ordered Ta0.5Nb0.5W (Fm-3m) | WC | cell volume (16 atoms) 265.2 Å³ | volume per atom 16.58 Å³
CuGaS4Sn (I-4) | r2SCAN | unit cell volume (14 atoms) 308.0 Å³ | volume per atom 22.00 Å³
Y4Au3Sb (I4/mmm) | HSE12s | volume of the conventional unit cell (Z = 2) 388.4 Å³ | volume per atom 24.27 Å³
Co4FeGa3 (P4/mmm) | HSE12s (remark: doubtful) | cell volume (8 atoms) 108.6 Å³ | volume per atom 13.57 Å³
LuTi2Al3Ga (Fmm2) | PBEsol | cell volume 485.4 Å³ | number of atoms in the cell 28
Au2Pd3Pt (Cmmm) | r2SCAN | cell volume (Z = 2) 189.6 Å³
Rb2TiF5 (Immm) | r2SCAN+U | unit cell volume (16 atoms) 300.5 Å³
ordered CdS0.75Te0.25 (Pmm2) | PBEsol | unit cell volume (8 atoms) 213.2 Å³
Hf2Nb5 (R-3m) | PBEsol | unit-cell volume (hexagonal axes) 388.2 Å³ | number of atoms in the cell 21
Nb3Al (P4/mmm) | r2SCAN+rVV10 | cell volume (4 atoms) 69.36 Å³
TbVO4 (I41/a) | r2SCAN | cell volume V 285.4 Å³ | number of atoms in the cell 24 | volume per atom 11.89 Å³
O2Ti (I4/mmm) | HSE06 | unit cell volume 415.4 Å³ | number of formula units Z 8
Cu3Pt (Pmm2) | r2SCAN | unit cell volume 50.61 Å³ | number of atoms in the cell 4
BInO5Zn2 (Pbam) | r2SCAN | volume of the unit cell (Z = 4) 379.8 Å³ | volume per atom 10.55 Å³
YbAgO2 (R-3m) | r2SCAN | cell volume (hexagonal axes, 12 atoms) 189.5 Å³
CdTe (P42/mnm) | rev-vdW-DF2 | volume of the unit cell (Z = 4) 304.3 Å³ | volume per atom 38.03 Å³
RhTa (P2/m) | r2SCAN | unit cell volume (Z = 3) 94.08 Å³
Hg5S4Te (I-4m2) | Stillinger-Weber (force field) | unit cell volume 532.2 Å³ | number of formula units Z 2
RuIr11 (P-3m1) | r2SCAN | unit cell volume (12 atoms) 169.7 Å³
BCoFe2 (I-4) | r2SCAN | unit cell volume (Z = 8) 309.1 Å³ | volume per atom 9.660 Å³
Mg2Hg3Zn3S8 (P3m1) | PBE | volume of the conventional unit cell 373.9 Å³ | number of atoms in the cell 16 | volume per atom 23.37 Å³
ordered Ga0.5Al0.5Bi (P-4m2) | r2SCAN+rVV10 | unit cell volume 128.2 Å³ | number of atoms in the cell 4
AlGa2RuSc3Zn2 (Amm2) | SG4 | unit cell volume (18 atoms) 307.7 Å³
InPrRh (P-62m) | r2SCAN | cell volume V 204.8 Å³ | number of atoms in the cell 9 | volume per atom 22.75 Å³